Compound  Space group  Theory  Result
SrZnSi  P6₃/mmc, no. 194  r²SCAN  average Bader volume of Sr 20.0 Å3; average Bader volume of Zn 21.4 Å3; average Bader volume of Si 30.4 Å3
PdCrTe₆  P1̄, no. 2  r2SCAN+rVV10  average Bader volume of Pd 18.7 Å3; average Bader volume of Cr 11.9 Å3; average Bader volume of Te 30.8 Å3
Y₂AgAl  Pmma, no. 51  r²SCAN  average Bader volume of Y 17.5 Å3; average Bader volume of Ag 30.3 Å3; average Bader volume of Al 29.5 Å3
LiIrGe  P4/nmm, no. 129  r²SCAN  average Bader volume of Li 3.8 Å3; average Bader volume of Ir 21.7 Å3; average Bader volume of Ge 24.8 Å3
Ca2Zr2BiSb  P4mm  r2SCAN+rVV10  average Bader volume of Ca 15.1 Å3; average Bader volume of Zr 22.1 Å3; average Bader volume of Bi 44.3 Å3; average Bader volume of Sb 43.2 Å3
KEuBr3  Cmcm  r2SCAN+rVV10  average Bader volume of K 21.9 Å3; average Bader volume of Eu 21.1 Å3; average Bader volume of Br 41.9 Å3
elpasolite Cs₂KInF₆  -  r²SCAN  average Bader volume of Cs 35.3 Å3; average Bader volume of K 17.9 Å3; average Bader volume of In 10.9 Å3; average Bader volume of F 16.5 Å3
BaNdMn2O6  P4/mmm  r2SCAN+U  average Bader volume of Ba 20.1 Å3; average Bader volume of Nd 15.6 Å3; average Bader volume of Mn 7.0 Å3; average Bader volume of O 11.4 Å3
MgZr₃Al  Cmcm, no. 63  r²SCAN  average Bader volume of Mg 8.2 Å3; average Bader volume of Zr 24.4 Å3; average Bader volume of Al 25.9 Å3
La₃Zn₄Al₂  C2/m, no. 12  r²SCAN  average Bader volume of La 24.4 Å3; average Bader volume of Zn 24.0 Å3; average Bader volume of Al 21.5 Å3
KI2Br6  C2/c  r2SCAN+rVV10  average Bader volume of K 23.5 Å3; average Bader volume of I 34.2 Å3; average Bader volume of Br 38.1 Å3
KCuS  Pnma, no. 62  r2SCAN+rVV10  average Bader volume of K 23.2 Å3; average Bader volume of Cu 24.2 Å3; average Bader volume of S 35.6 Å3